First-principles data

Task: estimate the r2SCAN+rVV10 result for R-3m KHoS2(0001) on P-31m InSiTe3(0001).
Answer: separation work 0.27 J/m², shortest film–substrate distance 3.62 angstrom and interface dipole -2.46 eV

Task: estimate the DFT-r2SCAN result for the Pd_Sn defect in NiAs-type CuSn (No. 194) (1 in every 16 substituted).
Answer: substitution energy E_sub 0.37 eV

Q: What does DFT-r2SCAN give for the (101) surface of tetragonal RhSn₂ (No. 140) (d_slab = 6.4 Å)?
A: The mean NN distance is 2.687 angstrom, the slab thickness between the outermost nuclei is 4.891 angstrom and the minimum atomic pair distance r_min is 2.649 angstrom.

Task: estimate the DFT (LDA) result for rhombohedral BrIPb (No. 166) ((0001) in-plane biaxial strain of +2%, no out-of-plane cell relaxation).
Answer: lowest q = 0 optical phonon frequency ν_opt (minus sign if imaginary) 15.72 cm⁻¹

Task: estimate the DFT-r2SCAN result for monoclinic Au₂CaO₁₆S₄ (No. 12).
Answer: Ca-site V_zz 0.83 ×10²¹ V/m², calcium electric field gradient (EFG) asymmetry parameter 0.40, unsigned quadrupole coupling constant (QCC) of Ca 0.816 MHz, highest NQR transition frequency for Ca 0.172 MHz, S-site V_zz -4.55 ×10²¹ V/m² and sulfur electric field gradient (EFG) asymmetry parameter 0.78

Q: What does DFT-r2SCAN give for monoclinic AlCaO₄Sb (No. 14)?
A: The D_calc is 4.15 g/cm3 and the cohesive energy per atom is 5.39 eV atom⁻¹.

Task: estimate the HSE06+D3(BJ) result for trigonal HfPt₂Se₅Te (No. 156).
Answer: computed E_g (direct) 1.191 eV

Task: estimate the r2SCAN with HSE06 band edges result for the N_P defect in monoclinic YP₅ (yttrium pentaphosphide) (No. 11) (lattice site 2e (0.28, 0.25, 0.89), growth environment where the defect forms most readily).
Answer: formation energy (charge +1, Fermi level at VBM) 2.01 eV and formation energy (charge 0, Fermi level at VBM) 1.58 eV